Calculated properties

[DFT-PBEsol] In₂Al₅P₇ (I4̄m2): polycrystalline shear wave velocity = 3.597 km s⁻¹, Debye temperature from elastic constants = 427.6 K